DFT results

r2SCAN+rVV10 gives Sm11Ni4In9 in Cmmm a conventional cell volume (48 atoms) of 1169 Å³ and a volume per atom of 24.35 Å³. GGA-PBE predicts that Na2CoGeO4 in Pc, No. 7 has a unit-cell volume of 221.3 Å³, a number of atoms in the cell of 16 and a volume per atom of 13.83 Å³. r²SCAN predicts that LaRhSn2 in Cmcm, No. 63 has a unit cell volume (Z = 8) of 778.9 Å³. GFN1-xTB (tight binding) gives Ge2CSn3Si2 in Cm, No. 8 a conventional cell volume (Z = 2) of 351.6 Å³.